Simulation summary

## ScRe2 (space group P63/mmc)
r²SCAN, from the optical spectrum results
plasma frequency of the conduction electrons: 4.26 eV

## TaHf$_2$Ge$_2$ (space group P4/mbm, No. 127)
r²SCAN, from the optical spectrum results
plasma frequency of the conduction electrons: 3.62 eV